PBEsol, harmonic run on elpasolite LuLiCs₂Cl₆ finished: vibrational contribution to the entropy at T = 298 K from DFT-PBEsol = 427 J/(mol K), lowest cell-doubling zone-boundary phonon frequency from PBEsol (imaginary frequencies given as negative) = 34 cm^-1, highest zone-centre vibrational frequency in PBEsol neglecting LO–TO splitting = 284 cm^-1, mean vibrational frequency calculated with the PBEsol functional = 125 cm^-1, phonon zero-point energy (ZPE) with the PBEsol functional = 23.3 meV atom⁻¹, ratio of upper to lower edge frequency of the lowest phonon band gap (PBEsol, 1 if no gap) = 1.07
PBEsol run on full-Heusler Pd₂LiGe finished: lowest optical-branch frequency at the BZ center (negative for an imaginary mode) = 131.1 cm^-1, average linear thermal expansion coefficient at 300 K = 15.23 ×10⁻⁶ K⁻¹, mode-averaged Grüneisen parameter at T = 300 K = 2.282, CP(T = 300 K) = 94.92 J/(mol K), S at 298.15 K = 132.76 J/(mol K)
PBEsol+DMFT at 600 K with a fixed double counting, paramagnetic run on V₂C (divanadium carbide) [No. 164], double counting: fixed, kelvin: 600 finished: DMFT gap in the paramagnetic phase = 0.0 eV, mass renormalisation factor within DMFT = 1.2, γ_DMFT per f.u. = 3.2 mJ/(mol K²), max. long-lived local moment mz (DMFT, PM phase) = 0.1 μ_B, largest DMFT instantaneous on-site magnetic moment (z component) = 1.77 μ_B [lab value: VC0.5 (alloy, orthorhombic, Pbcn): band gap = 0 eV (a metal, no gap), Sommerfeld coefficient = 2.27 mJ/(mol K²)]
PBEsol run on rhombohedral Sb [R-3m] finished: lowest optical-branch frequency at the BZ center (negative for an imaginary mode) = 88.61 cm^-1, average linear thermal expansion coefficient at 300 K = 10.57 ×10⁻⁶ K⁻¹, mode-averaged Grüneisen parameter at T = 300 K = 0.984, CP(T = 300 K) = 24.79 J/(mol K), S at 298.15 K = 46.12 J/(mol K) [lab value: linear thermal expansion coefficient = 11 10⁻⁶/K (trigonal), Grüneisen parameter = 0.92 (from cV/beta extrapolated to 0 K), heat capacity = 25.4 J/(mol K) (273 K), standard entropy = 10.9 cal/(mol K) (298 K)]